Calculations on the (0001) surface of 1T-ZrTe2 (P-3m1) (ending in Te over Zr) with r2SCAN+rVV10 yield a cleavage energy E_cl of 21.9 meV Å⁻² and a directionally averaged tensile surface stress of 0.0 N/m. With r2SCAN+rVV10, we obtain for a PdPt3Se8(0001) slab (R-3m, No. 166) (top layer 4 Se, then PdPt3) a cleavage energy E_cl of 21.7 meV Å⁻² and a directionally averaged tensile surface stress of 0.1 N/m.